- PtAg₃ in No. 221: DFT (PBE) unit-cell volume 68.95 Å³, number of atoms in the cell 4, volume per atom 17.24 Å³
- TaVCo3Cu in R3m: DFT (r2SCAN) (remark: doubtful: the cells may be in different spin or electronic states, so their differences needn't come from the stated change) volume of the conventional unit cell (hexagonal axes) 216.1 Å³, number of formula units Z 3
- C₁₀H₆In₂F₄N₄ in No. 12: r2SCAN+D3(BJ) unit cell volume 636.8 Å³, number of formula units Z 2
- CaBiTi(PO₄)₃ in No. 161: DFT (r2SCAN) cell volume V (hexagonal axes) 1436 Å³, number of formula units Z 6
- ScCuHfSe4 in Imma: DFT (r2SCAN) volume of the unit cell 646.4 Å³, number of formula units Z 4
- YbAuSb in F-43m: DFT (r2SCAN) unit-cell volume (Z = 4) 305.3 Å³
- NaFe₃Pt₂O₉ in No. 193: r2SCAN+U unit-cell volume 333.0 Å³, number of formula units Z 2
- SrBePH in No. 156: hybrid DFT (HSE06) unit cell volume (4 atoms) 60.65 Å³, volume per atom 15.16 Å³
- B2 MgPd: DFT (r2SCAN) volume of the conventional unit cell (Z = 1) 31.32 Å³
- V4W3Mn in P4/mmm: PET-OMat-S (machine-learned potential) conventional cell volume 112.3 Å³, number of atoms in the cell 8, volume per atom 14.03 Å³
- FrKLiAuTe₂ in No. 156: BEEF-vdW unit cell volume (Z = 1) 220.3 Å³
- RbScF₂Br₂ in No. 123: hybrid DFT (HSE06) cell volume 152.8 Å³, number of atoms in the cell 6, volume per atom 25.47 Å³